K4NaCuAs2 (space group P63/mmc) by r2SCAN+rVV10 -> E_above_hull 63 meV atom⁻¹, cohesive energy of the solid 2.30 eV atom⁻¹, calculated density 2.60 g/cm^3
IrMgO6Ta (space group P4_2nm) by r2SCAN meta-GGA -> E_above_hull 75 meV atom⁻¹, cohesive energy of the solid 5.93 eV atom⁻¹, calculated density 8.22 g/cm^3, formation energy per atom including spin-orbit coupling -2.185 eV atom⁻¹, cohesive energy Ec including the spin-orbit interaction 5.81 eV atom⁻¹
C15H21NO3 (space group P2_1) by r2SCAN+rVV10 -> E_above_hull 184 meV atom⁻¹, cohesive energy of the solid 4.64 eV atom⁻¹, calculated density 1.37 g/cm^3
Al2K2S10Si3 (space group Fdd2) by r2SCAN+rVV10 -> E_above_hull 37 meV atom⁻¹, cohesive energy of the solid 4.33 eV atom⁻¹, calculated density 2.11 g/cm^3
O6TlY3 (space group R-3) by r2SCAN meta-GGA -> E_above_hull 30 meV atom⁻¹, cohesive energy of the solid 6.22 eV atom⁻¹, calculated density 6.29 g/cm^3, formation energy per atom including spin-orbit coupling -3.060 eV atom⁻¹
B2H8Mg (space group F222) by r2SCAN meta-GGA -> E_above_hull 0.0 meV atom⁻¹, cohesive energy of the solid 3.23 eV atom⁻¹, calculated density 0.54 g/cm^3 [lab value: B2H8Mg (γ, Ia-3d): density 0.5431 g/cm³]
C4H4O4Pb (space group P21/c) by r2SCAN+rVV10 -> E_above_hull 100 meV atom⁻¹, cohesive energy of the solid 5.00 eV atom⁻¹, calculated density 3.98 g/cm^3, formation energy per atom including spin-orbit coupling -0.767 eV atom⁻¹
Cu2NdO2Se2Tb (space group P4mm) by r2SCAN meta-GGA (remark: 4f levels left out) -> E_above_hull 7 meV atom⁻¹, calculated density 7.58 g/cm^3